Computed values

When hexagonal Al3CoSc3Si2 in P-62m is calculated with r2SCAN, the ε2^inter(0.5 eV) is 9.4, the ε2^inter(0.75 eV) is 8.0, the ε2^inter(1 eV) is 21, the ε2^inter(1.25 eV) is 23, the ε2^inter(1.5 eV) is 24 and the ε2^inter(2 eV) is 23.